Computed values

compound & symmetry & method & result \\
\hline
LaUTiO$_{6}$ (lanthanum uranium titanium oxide) & P$\bar{3}$1c & r²SCAN+U & average Bader volume per La atom 19.5 Å³; average Bader volume per U atom 15.6 Å³; average Bader volume per Ti atom 6.9 Å³; average Bader volume per O atom 15.0 Å³ \\
Mg$_{2}$WN$_{3}$ (magnesium tungsten nitride) & C2/c & r²SCAN & DOS at the Fermi level (SOC included) 0.07 per eV per atom; cohesive energy with SOC 5.16 eV/atom \\